Simulation summary

Nb2RuTi3 (P6_3/mmc) by HSE06 hybrid DFT => formation energy -0.29 eV atom⁻¹
SiAs2Te4 (R-3m), electron transport by r2SCAN with spin–orbit coupling (remark: The undoped crystal's own electrons and holes change the coefficient by 10 μV/K or more up to 10²⁰ per cm³ at 300 K, up to 10²⁰ at 600 K and up to 10²¹ at 900 K, and the second set's often at heavier doping and lower temperature too. Those values hang on the overlap, and on giving electrons and holes the same relaxation time. r2SCAN can close a real gap. HSE06 gives these bands a gap of 0.02 eV) => 900 K Seebeck coefficient when doped to 1e+18 carriers per cubic centimeter -22 uV/K, 900 K Seebeck coefficient when doped to 1e+19 carriers per cubic centimeter -26 uV/K, 900 K Seebeck coefficient when doped to 1e+20 carriers per cubic centimeter -61 uV/K, 900 K Seebeck coefficient when doped to 1e+21 carriers per cubic centimeter -130 uV/K
BiRhS (P2_13) by r2SCAN shifted to the HSE06 gap => long-wavelength refractive index 4.61, ε_inf 21.2, real part of the complex refractive index at 589 nm 4.77, photon energy at which the direct absorption coefficient reaches 1 μm⁻¹ 1.31 eV, calculated absorption onset energy minus bandgap 0.37 eV, photon energy at which the direct absorption coefficient reaches 10 μm⁻¹ 1.35 eV
RuCuBi2O6 (R3), at 2 GPa by HSE06 hybrid DFT (remark: not the ground state) => highest spin moment of any atom 1.674 μB